| Compound | Symmetry | System | Functional | Remark | Result |
|---|---|---|---|---|---|
| ScCo3B2 | P6/mmm | - | MACE-MPA-0 (machine-learned potential) | - | lowest zone-center optical phonon frequency (negative if imaginary) 152.1 cm⁻¹ |
| PaF5 | I4/m | - | HSE06 | - | theoretical smallest direct band-gap energy Eg,dir 6.61 eV; bandgap calculated with spin–orbit coupling (SOC) 6.17 eV; theoretical direct gap Eg,dir with spin-orbit coupling included 6.23 eV |
| PrPt₃B | P4mm | p-type carriers | HSE06 | - | Seebeck coefficient S at room temperature and doping concentration 1e+18 cm⁻³ 0 μV K⁻¹; Seebeck coefficient S at room temperature and doping concentration 1e+19 cm⁻³ 0 μV K⁻¹; Seebeck coefficient S at room temperature and doping concentration 1e+20 cm⁻³ 0 μV K⁻¹; Seebeck coefficient S at room temperature and doping concentration 1e+21 cm⁻³ 3 μV K⁻¹ |
| Co₂MnNiB₂ | Fmm2 | - | r2SCAN+rVV10 | - | density of states within about 0.2 eV of the Fermi energy 0.297 states/eV per atom; spin polarization P close to the Fermi level -26.98 %; largest atomic spin magnetic moment 3.157 Bohr magnetons |
| AgCuO2 | P2/m | - | Boltzmann equation in r2SCAN+U | without scattering by electrons or spins | lattice thermal conductivity anisotropy κ_max/κ_min at room temperature (r2SCAN+U, BTE) 2.72; lowest directional κL at room temperature (r2SCAN+U, phonon BTE) 7.39 W m-1 K-1; r2SCAN+U BTE lattice thermal conductivity κ_lat at room temperature, averaged over x, y and z 11.81 W m-1 K-1 |
| YOsB2 | Pnma | - | r2SCAN | - | average volume per atom 12.4 Å³/atom |
| CuGa2Te3I | Cm | - | r2SCAN+rVV10 | - | magnitude of the I quadrupole coupling constant 857 MHz; highest nuclear quadrupole resonance frequency of iodine 239 MHz |
| BaAg₂BiAs | P4/nmm | - | r2SCAN+rVV10 | - | elastic modulus c11 88.8 GPa; elastic modulus c12 46.2 GPa; elastic modulus c13 45.7 GPa; elastic modulus c33 88.4 GPa; elastic modulus c44 29.8 GPa; elastic modulus c66 27.2 GPa |
| ZrMo₇ | Im3̄m | - | r2SCAN | - | K0 243 GPa |
| Na2Li4PSb | Pmm2 | - | PBEsol | - | lowest zone-center optical phonon frequency (negative if imaginary) 78.50 cm⁻¹ |
| ZnSiSe (010) | Pmn2₁ | - | the study of adsorption in HSE06+D4 (starting from r2SCAN's structures) | - | HSE06+D4 adsorption energy of oxygen 2.48 eV; HSE06+D4 adsorption energy of sulfur 0.61 eV; E_ads(O) − E_ads(S) (HSE06+D4) 1.87 eV |
| Hf(P2S6)2 | I41/a | - | HSE06 | - | theoretical smallest direct band-gap energy Eg,dir 2.91 eV; bandgap calculated with spin–orbit coupling (SOC) 2.87 eV; theoretical direct gap Eg,dir with spin-orbit coupling included 2.90 eV |
| Ta₂CuAl | I4/mmm | - | PBEsol | without LO-TO splitting | ω_max(Γ) 365 cm⁻¹ |
| amorphous La₂₀Al₂₀O₆₀ | - | P on the O site, mean value for the sites sampled | HSE06 | this method missed its lab check; a learned potential made the glass | vertical transition level (0 → +1) relative to the valence band maximum 0.72 eV; vertical trap depth below the conduction band edge for q = 0 → +1 4.54 eV; vertical transition level (0 → -1) relative to the valence band maximum 3.71 eV; vertical trap depth below the conduction band edge for q = 0 → -1 1.56 eV; vertical transition level (-1 → 0) relative to the valence band maximum 1.51 eV; vertical trap depth below the conduction band edge for q = -1 → 0 3.76 eV |
| CaMg₂Bi₂ | P3̄m1 | n-type conduction | HSE06 + spin-orbit coupling | - | peak τ-scaled power factor σS²/τ at room temperature under the constraint abs(S) ≥ 100 μV K⁻¹ 17 ×10¹⁰ W/(m K² s) |
| ordered KRbS₀.₅Se₀.₅ | P4mm | - | AK13 | - | average electronic part of the relative permittivity 2.699; lowest photon energy hν with α ≥ 10 μm⁻¹ 6.226 eV; power reflection coefficient at 589 nm 6.044 %; RI at 589 nm 1.652; extinction coefficient at 589 nm 0.000; RI at 193 nm 2.691 |
| TiV₂Au | P4₂/mmc | - | r2SCAN | - | density of states at the Fermi level 0.93 per eV per atom |
| Ti2I3Br3 | Amm2 | - | HSE06+D3(BJ) | doubtful | theoretical minimum direct band gap 1.297 eV |
| ScMgIn | P6̄2m | - | r2SCAN+rVV10 | - | average volume per atom 22.6 Å³/atom |
| ordered CdSe₀.₇₅S₀.₂₅ | Pmn2₁ | Eu on the Cd site, 4b lattice site, (x, y, z) = (0.24, 0.67, 0.0), growth limit where this defect forms most easily | r2SCAN+rVV10 with HSE06 band edges | - | defect formation energy E^f for a mid-gap Fermi level 1.16 eV |
| Mg₂AuGaSe₄ | I4̄2m | - | AM05 | - | average volume per atom 25.9 Å³/atom |
| Ni₃Pd₃Pt | R3̄ | - | HSE06 | - | theoretical energy gap 0.00 eV |
| SrZr₄(AsO₄)₆ | R3̄ | Al on the Zr site, Wyckoff position 6c at (0, 0, 0.15) | r2SCAN with HSE06 band edges | further charges may be stable | (0/−) thermodynamic transition level above the valence band edge 1.79 eV; (0/−) thermodynamic transition level below the conduction band edge 4.61 eV |
| LiAm(CN₂)₂ | P2₁/m | - | r2SCAN | - | energy above the convex hull 14 meV atom⁻¹; cohesive energy Ec 5.46 eV atom⁻¹; D_calc 5.67 g/cm3; formation energy with SOC -0.698 eV atom⁻¹ |
| Sb₂SO₆ | Ccce | lattice parameters set to Sb₂SeO₆ values | TASK | - | lowest photon energy hν with α ≥ 10 μm⁻¹ 3.988 eV; power reflection coefficient at 589 nm 14.25 %; RI at 589 nm 2.213; extinction coefficient at 589 nm 0.000; RI at 193 nm 2.333; extinction coefficient at 193 nm 1.337 |
| ZrTe₂S₆ | C2/m | -3% equibiaxial strain in (001) | r2SCAN0 | - | theoretical energy gap 2.02 eV |
| Ge4SeS3 | P-1 | Se vacancy | r2SCAN+rVV10 with HSE06 band edges | further charges may be stable | N_unpaired (q = +2) 0.00; N_unpaired (q = 0) 0.00; N_unpaired (q = -1) 1; N_unpaired (q = -2) 0.00 |
| Co₂PdPt₃ | P4/mmm | - | r2SCAN | - | L* 86; CIE a* 0.00; CIE b* 3; C*ab 3 |
| TaWFe₄ | F4̄3m | - | r2SCAN | - | unscreened free-carrier plasma energy ħω_p 3.26 eV; lowest plasmon energy 10.84 eV; solar absorptance αs (opaque) 38 %; T_lum (film thickness 10 nm) 14 %; mean interband ε″ (800–2500 nm) 58 |
| ThFe₂Si₂ | I4/mmm | - | r2SCAN | - | (ρλ)_max (worst transport axis) 30.2 ×10⁻¹⁶ Ω m² |
| HgI2 on Sb2Te2Se | - | - | r2SCAN+rVV10 | - | Eb 10.56 meV Å⁻²; vertical distance between the layers 3.65 Å; interfacial dipole step ΔV 0.073 eV |
| tetragonal PbTiO3 | P4mm | Cr substituting for Ti, 1 in 8 | r2SCAN | - | net spin magnetization integrated over the cell 2 Bohr magnetons |